Compound; Symmetry; System; Functional; Result
BaAgP3O9; P212121; F on O's site, site 4a at 0.12 0.8 0.89, in the growth that favours it most; r2SCAN with HSE06 band edges; "formation energy in the +1 charge state with the Fermi level at the valence band maximum -0.67 eV; formation energy in the 0 charge state with the Fermi level at the valence band maximum 2.84 eV; formation energy in the -1 charge state with the Fermi level at the valence band maximum 4.64 eV"
Nd(SO4)(OH); P21/c; interstitial O, in the growth that favours it most; r2SCAN with HSE06 band edges; "formation energy in the +2 charge state with the Fermi level at the valence band maximum 0.15 eV; formation energy in the +1 charge state with the Fermi level at the valence band maximum 1.21 eV; formation energy in the 0 charge state with the Fermi level at the valence band maximum 3.33 eV; formation energy in the -1 charge state with the Fermi level at the valence band maximum 6.83 eV; formation energy in the -2 charge state with the Fermi level at the valence band maximum 10.35 eV"
monoclinic Be2 Mg1 Te3; #9; H in an interstitial position, growth conditions giving the lowest defect formation energy; r2SCAN+rVV10 with HSE06 band edges; "formation energy in the +1 charge state with the Fermi level at the valence band maximum 1.07 eV; formation energy in the -1 charge state with the Fermi level at the valence band maximum 2.85 eV"
tetragonal Cu1 F1 Sr1 Te1; #129; N at the Te position, growth conditions giving the lowest defect formation energy; r2SCAN with HSE06 band edges; "formation energy in the +1 charge state with the Fermi level at the valence band maximum 4.06 eV; formation energy in the 0 charge state with the Fermi level at the valence band maximum 3.92 eV; formation energy in the -1 charge state with the Fermi level at the valence band maximum 4.61 eV"